BiInS in C2/m, #12 / r2SCAN + SOC (remark: The undoped crystal's own electrons and holes change the coefficient by 10 μV/K or more up to 10¹⁹ per cm³ at 600 K and up to 10¹⁹ at 900 K, and the second set's often at heavier doping and lower temperature too. Those values hang on the gap, and on giving electrons and holes the same relaxation time. r2SCAN usually makes a gap too narrow. HSE06 gives these bands a gap of 0.41 eV) / intrinsic electrical conductivity divided by the relaxation time at room temperature 0.0059 ×10¹⁸ per Ω m s / intrinsic electrical conductivity divided by the relaxation time at 600 K 0.31 ×10¹⁸ per Ω m s / intrinsic electrical conductivity divided by the relaxation time at 900 K 1.4 ×10¹⁸ per Ω m s